Simulation summary

MgB2C2 (space group Pnnm)
functional: r²SCAN+rVV10
conventional cell volume: 91.00 Å³
number of formula units Z: 2

AgCa (space group Cmcm)
functional: DFT (r2SCAN)
unit cell volume (8 atoms): 214.4 Å³
volume per atom: 26.80 Å³